{"formula": "Ba2 Cu1 F6", "sg": "Cmce", "xc": "r2SCAN+U", "shear modulus of elasticity [GPa]": 24, "Young's modulus [GPa]": 63}
{"formula": "Fe1 Ga1 Y4", "sg": "P1̄", "xc": "DFT (r2SCAN)", "shear modulus of elasticity [GPa]": 19.0, "Young's modulus [GPa]": 50.4, "Poisson's ratio": 0.32, "theoretical density [g cm⁻³]": 5.06, "incompressibility K [GPa]": 47.2, "universal elastic anisotropy (AU)": 1.4}
{"formula": "P4 Sc5 Se1", "sg": "I4/m", "xc": "DFT (r2SCAN)", "shear modulus of elasticity [GPa]": 71.3, "Young's modulus [GPa]": 173, "Poisson's ratio": 0.21, "theoretical density [g cm⁻³]": 3.72, "incompressibility K [GPa]": 101, "universal elastic anisotropy (AU)": 0.28}
{"formula": "V7Te12", "sg": "C2/m", "xc": "r2SCAN+rVV10", "shear modulus of elasticity [GPa]": 22.7, "Young's modulus [GPa]": 57.5, "Poisson's ratio": 0.27, "theoretical density [g cm⁻³]": 6.56, "incompressibility K [GPa]": 40.1, "universal elastic anisotropy (AU)": 0.68}
{"formula": "In2 Ir1 Ni1", "sg": "P4/mmm", "xc": "DFT (r2SCAN)", "shear modulus of elasticity [GPa]": 56.9, "Young's modulus [GPa]": 153, "Poisson's ratio": 0.34, "theoretical density [g cm⁻³]": 12.5, "incompressibility K [GPa]": 163, "universal elastic anisotropy (AU)": 1.2}
{"formula": "C1 Co1 La2 Ni1", "sg": "P4/mmm", "xc": "DFT (r2SCAN)", "shear modulus of elasticity [GPa]": 36.2, "Young's modulus [GPa]": 95.7, "Poisson's ratio": 0.32, "theoretical density [g cm⁻³]": 6.76, "incompressibility K [GPa]": 88.5, "universal elastic anisotropy (AU)": 4.1}
{"formula": "Hf2 Pt2 Sr1", "sg": "I4/mmm", "xc": "DFT (r2SCAN)", "shear modulus of elasticity [GPa]": 43.2, "Young's modulus [GPa]": 114, "Poisson's ratio": 0.32, "theoretical density [g cm⁻³]": 11.9, "incompressibility K [GPa]": 104, "universal elastic anisotropy (AU)": 0.29}
{"formula": "Co13 Ni2", "sg": "P1̄", "xc": "DFT (r2SCAN)", "shear modulus of elasticity [GPa]": 87, "Young's modulus [GPa]": 228}